Compound  Space group  Theory  Result
In<sub>2</sub>ScPd<sub>3</sub>  P4/mmm, tetragonal  MACE-MPA-0 (machine-learned potential)  unit cell volume 107.8 Å³; number of formula units Z 1
Th3N4  R-3m  r2SCAN meta-GGA  unit cell volume (hexagonal axes) 357.0 Å³; number of atoms in the cell 21
ordered Al<sub>0.75</sub>In<sub>0.25</sub>N  I4/mmm, tetragonal  PET-OMAD-S (machine-learned potential)  unit cell volume (16 atoms) 152.5 Å³
HfZrPt<sub>2</sub>Se<sub>4</sub>Te<sub>4</sub>  Cm, monoclinic  r2SCAN+D3(BJ)  unit cell volume 619.3 Å³; number of formula units Z 2; volume per atom 25.81 Å³
AgScSiSe<sub>4</sub>  I-4, tetragonal  r2SCAN meta-GGA  unit cell volume (14 atoms) 365.8 Å³; volume per atom 26.13 Å³
Au2Pd2SnSb  I4mm  r2SCAN meta-GGA  unit cell volume 230.6 Å³; number of formula units Z 2; volume per atom 19.22 Å³
Hf<sub>2</sub>SeS<sub>3</sub>  P-3m1, trigonal  rVV10  unit cell volume 282.7 Å³; number of formula units Z 2
K2AgTaS4  Fddd  PET-OMat-S (machine-learned potential)  unit cell volume (Z = 8) 1867 Å³
Ti<sub>13</sub>Ni<sub>2</sub>  P-1, triclinic  GGA-PBEsol  unit cell volume 234.9 Å³; number of formula units Z 1
VAu  Pm-3m  r2SCAN meta-GGA  unit cell volume (2 atoms) 32.75 Å³
MoFeCoSi  F-43m  GGA-PBEsol  unit cell volume (16 atoms) 188.8 Å³; volume per atom 11.80 Å³
MgTiN<sub>2</sub>  Pmmn, orthorhombic  DFT-LDA  unit cell volume 92.60 Å³; number of atoms in the cell 8
ZnCdSn<sub>2</sub>Sb<sub>4</sub>  I-4, tetragonal  PET-OMat-S (machine-learned potential)  unit cell volume 552.7 Å³; number of formula units Z 2
HfSc3N4  Pm-3m  PET-MAD-S 1.6 (machine-learned potential)  unit cell volume (8 atoms) 90.59 Å³
Cd<sub>5</sub>SnS<sub>4</sub>Se<sub>2</sub>  P-3m1, trigonal  SOGGA  unit cell volume 251.0 Å³; number of formula units Z 1; volume per atom 20.91 Å³
Ta<sub>3</sub>WSi<sub>2</sub>  Fmm2, orthorhombic  GGA-PBEsol  unit cell volume 370.2 Å³; number of formula units Z 4
Mg<sub>3</sub>CuGa<sub>2</sub>  Ibam, orthorhombic  r2SCAN meta-GGA  unit cell volume (24 atoms) 436.1 Å³
HgZnGaBi<sub>2</sub>  P2/m, monoclinic  GGA-PBE  unit cell volume 144.5 Å³; number of formula units Z 1
bcc tungsten  -  RPBE  unit cell volume 32.64 Å³; number of atoms in the cell 2
Sc<sub>4</sub>GaTe<sub>3</sub>  P2/c, monoclinic  r2SCAN+rVV10  unit cell volume (Z = 2) 389.8 Å³
2H-silicon carbide  -  SevenNet-l3i5 (machine-learned potential)  unit cell volume (Z = 2) 42.00 Å³
Ta<sub>4</sub>SnC<sub>2</sub>As  P-6m2, hexagonal  DFT-LDA  unit cell volume 116.0 Å³; number of formula units Z 1
NbRu<sub>2</sub>Li  Fm-3m, cubic  GGA-PBEsol  unit cell volume 220.0 Å³; number of formula units Z 4
MgAgAs-type LuNiSb  -  optB86b-vdW  unit cell volume (Z = 4) 241.4 Å³